C14H10BrNS (P-1); r²SCAN+rVV10; electron occupation of the 3p subshell per sulfur atom 3.9; DOS-weighted average of E − E_VBM over occupied S 3p states -3.27 eV; electron occupation of the 4p subshell per bromine atom 5.0; DOS-weighted average of E − E_VBM over occupied Br 4p states -2.30 eV
RbNpO₄ (#14); r²SCAN; electron occupation of the 2p subshell per oxygen atom 4.4; DOS-weighted average of E − E_VBM over occupied O 2p states -2.32 eV